DFT results

CdSe0.629S0.371 [F-43m], random alloy; HSE06; computed SOC-corrected band gap: 1.62 eV; computed bandgap bowing coefficient b: 0.18 eV
Au6SnGe2 [C2/m]; r2SCAN; computed SOC-corrected band gap: 0.00 eV